r²SCAN gives In5Co2Ti4 (P2/m, No. 10) a mean-field transition temperature T_MF of 364 K. r²SCAN predicts that Cu2NaCs2Cl6 (C2/m, No. 12) has a mean-field transition temperature T_MF of 49 K, a Weiss constant θ of 49 K and a spin wave (SW) bandwidth W_SW of 100 meV.